Computed values

r2SCAN+U gives CuMo2O7 in P2/c an average Cu Bader charge of 1.37 e, an average Mo Bader charge of 2.81 e and an average O Bader charge of -1.00 e.
r2SCAN+rVV10 and r2SCAN predicts that magnesium cadmium telluride (MgCdTe<sub>2</sub>) in I-42d has an elastic tensor component C<sub>11</sub> of 50.8 GPa, an elastic tensor component C<sub>12</sub> of 35.3 GPa, an elastic tensor component C<sub>13</sub> of 35.4 GPa, an elastic tensor component C<sub>33</sub> of 51.4 GPa, an elastic tensor component C<sub>44</sub> of 18.9 GPa and an elastic tensor component C<sub>66</sub> of 18.8 GPa.